Simulation summary

Zr3Sr2O8 in C2/m, #12 (absolute temperature 300 K) was studied in DFT-r2SCAN, where its median free path (heat carriers) equals 55 nm, its median speed (heat carriers) equals 3.0 km/s and its median lifetime (heat carriers) equals 16 ps.

manganese(II,III) oxide (Mn3O4) in Pbcm, #57 (absolute temperature 300 K) was studied in r²SCAN+U, where its median free path (heat carriers) equals 11 nm, its median speed (heat carriers) equals 3.3 km/s and its median lifetime (heat carriers) equals 3.4 ps.

BaSrNiWO6 in F-43m (at 300 K) was studied in r²SCAN+U, where its median free path (heat carriers) equals 2.4 nm, its median speed (heat carriers) equals 2.4 km/s and its median lifetime (heat carriers) equals 1.2 ps.

Pd3Rb2S4 in Fmmm, #69 (absolute temperature 300 K) was studied in DFT-r2SCAN, where its median free path (heat carriers) equals 8.9 nm, its median speed (heat carriers) equals 1.7 km/s and its median lifetime (heat carriers) equals 5.5 ps.

BaLiP in P63/mmc, #194 (absolute temperature 300 K) was studied in r²SCAN+rVV10, where its median free path (heat carriers) equals 54 nm, its median speed (heat carriers) equals 2.5 km/s and its median lifetime (heat carriers) equals 19 ps.

Within DFT-r2SCAN, Zn2HgMgS4 in I-42m, #121 (absolute temperature 300 K) is found to have a median free path (heat carriers) of 99 nm, a median speed (heat carriers) of 1.9 km/s and a median lifetime (heat carriers) of 42 ps.

Ba2CaWO6 in I4/m (at 300 K) was studied in DFT-r2SCAN, where its median free path (heat carriers) equals 1.7 nm, its median speed (heat carriers) equals 1.9 km/s and its median lifetime (heat carriers) equals 1.1 ps.

Within r²SCAN+rVV10, GaCd2CuSe4 in I-42m, #121 (absolute temperature 300 K) is found to have a median free path (heat carriers) of 100 nm, a median speed (heat carriers) of 1.9 km/s and a median lifetime (heat carriers) of 51 ps.

WNi2Se4 in I-42m, #121 (absolute temperature 300 K) was studied in r²SCAN+rVV10, where its median free path (heat carriers) equals 33 nm, its median speed (heat carriers) equals 1.5 km/s and its median lifetime (heat carriers) equals 18 ps.

MnZnCa3O6 in R-3c, #167 (absolute temperature 300 K) was studied in r²SCAN+U, where its median free path (heat carriers) equals 14 nm, its median speed (heat carriers) equals 3.7 km/s and its median lifetime (heat carriers) equals 3.8 ps.

NiSeO2 in P1, #1 (absolute temperature 300 K) was studied in r²SCAN+U, where its median free path (heat carriers) equals 33 nm, its median speed (heat carriers) equals 2.4 km/s and its median lifetime (heat carriers) equals 12 ps.

Within DFT-r2SCAN, PtPdF6 in R-3, #148 (absolute temperature 300 K) is found to have a median free path (heat carriers) of 32 nm, a median speed (heat carriers) of 2.7 km/s and a median lifetime (heat carriers) of 12 ps.

rocksalt barium telluride (absolute temperature 600 K) was studied in r²SCAN+rVV10, where its median free path (heat carriers) equals 17 nm, its median speed (heat carriers) equals 1.8 km/s and its median lifetime (heat carriers) equals 7.6 ps.

Within r²SCAN+U, BaMnCO3F2 in P63/m, #176 (absolute temperature 300 K) is found to have a median free path (heat carriers) of 6.4 nm, a median speed (heat carriers) of 2.4 km/s and a median lifetime (heat carriers) of 2.6 ps.

Ru2Si in Pnma, #62 (absolute temperature 600 K) was studied in DFT-r2SCAN, where its median free path (heat carriers) equals 14 nm, its median speed (heat carriers) equals 3.0 km/s and its median lifetime (heat carriers) equals 3.9 ps.

Within r²SCAN+rVV10, In4Sb3As in P-43m, #215 (absolute temperature 300 K) is found to have a median free path (heat carriers) of 230 nm, a median speed (heat carriers) of 1.9 km/s and a median lifetime (heat carriers) of 130 ps.